First-principles data

## BaSrCu$_{2}$Ga$_{2}$ (space group P$\bar{3}$m1)
DFT-PBEsol results
cell volume V: 145.8 Å³
number of formula units Z: 1

## Mg2ZrGeO6 (space group Pmm2)
DFT-PBEsol results
cell volume V: 126.6 Å³
number of formula units Z: 1

## RuIrNi2Al4 (space group Pmm2)
DFT-r2SCAN results
cell volume V: 100.9 Å³
number of formula units Z: 1
volume per atom: 12.61 Å³

## In3GaScAlP6 (space group C2)
PET-OMAD-S (machine-learned potential) results
cell volume V (Z = 2): 566.9 Å³

## CdHgC$_{4}$N$_{4}$S$_{4}$ (space group I$\bar{4}$)
r²SCAN+SOC results
cell volume V: 574.1 Å³
number of atoms in the cell: 28
volume per atom: 20.50 Å³

## LiNpSb$_{2}$ (space group P4/nmm)
DFT-r2SCAN results
cell volume V: 203.3 Å³
number of formula units Z: 2

## Sn5PbO8 (space group P-1)
rVV10 results
cell volume V (Z = 1): 250.0 Å³

## Ti$_{12}$Al$_{3}$InN$_{4}$ (space group Im$\bar{3}$m)
MACE-MPA-0 (machine-learned potential) results
cell volume V: 570.7 Å³
number of formula units Z: 2

## NbO(PO4) (space group P4/n)
DFT-r2SCAN results
cell volume V (14 atoms): 169.1 Å³

## NaHgSbO$_{4}$ (space group I$\bar{4}$)
HSE12s results
remark: doubtful: it relaxed to a cell whose proportions differ from the given one's by over 8%
cell volume V: 263.0 Å³
number of atoms in the cell: 14
volume per atom: 18.78 Å³

## Ga4GeTe2Se2 (space group C2)
r²SCANh results
cell volume V (18 atoms): 483.3 Å³
volume per atom: 26.85 Å³

## DyCr$_{2}$Si$_{2}$C (space group P4/mmm)
DFT-PBEsol results
cell volume V: 79.38 Å³
number of formula units Z: 1

## Ag$_{2}$HgGeTe$_{2}$S$_{2}$ (space group C2)
MACE-MPA-0 (machine-learned potential) results
cell volume V: 452.8 Å³
number of formula units Z: 2
volume per atom: 28.30 Å³

## Ca$_{5}$Zr$_{3}$F$_{22}$ (space group P2$_{1}$2$_{1}$2)
DFT-r2SCAN results
cell volume V (Z = 2): 730.2 Å³
volume per atom: 12.17 Å³

## La$_{2}$Mn$_{2}$O$_{5}$ (space group Pbam)
DFT-PBEsol results
cell volume V: 218.3 Å³
number of formula units Z: 2

## WAu$_{5}$ (space group Cmmm)
TM results
cell volume V (Z = 2): 202.5 Å³

## CdGeN$_{2}$ (cadmium germanium nitride) (space group R3m)
DFT-PBE results
cell volume V (hexagonal axes): 169.2 Å³
number of formula units Z: 3

## wurtzite AlAs (space group P63mc)
GFN1-xTB (tight binding) results
cell volume V: 86.77 Å³
number of atoms in the cell: 4
volume per atom: 21.69 Å³

## NaLi$_{6}$Sc (space group R$\bar{3}$m)
DFT-PBE results
cell volume V (hexagonal axes): 531.7 Å³
number of atoms in the cell: 24

## SnGeSe$_{2}$ (space group Pmn2$_{1}$)
rVV10 results
cell volume V: 215.5 Å³
number of atoms in the cell: 8
volume per atom: 26.93 Å³

## Al2Ni3P (space group R-3m)
DFT-PBE results
cell volume V (hexagonal axes, 18 atoms): 218.8 Å³

## Mg$_{3}$Se$_{2}$S (space group Pm)
DFT-HSE06 results
cell volume V: 299.9 Å³
number of atoms in the cell: 12

## Mg2SSe (space group R3m)
optB86b-vdW+U results
cell volume V (hexagonal axes): 294.0 Å³
number of formula units Z: 3

## PtPd$_{2}$Al (space group P4/mmm)
r²SCAN-L results
cell volume V (4 atoms): 59.40 Å³